Calculated properties

| crystal | symmetry | theory | total magnetization excluding 4f moments [μB per formula unit] |
|---|---|---|---|
| HoMnCu4P3 | Pnma | r2SCAN | 0.00 |